Computed values

According to r2SCAN+rVV10 shifted to the HSE06 gap, trigonal Cs2AgNdI6 [P-3m1, No. 164] has a refractive index at 589 nm (across c) of 2.12 and a refractive index at 589 nm (along c) of 2.10. At the r2SCAN+U level, the (110) face of tetragonal VWO4 [I41md, No. 109] (terminated by 2 O over VW, from the bulk band edges) shows a surface ionization energy of 5.6 eV.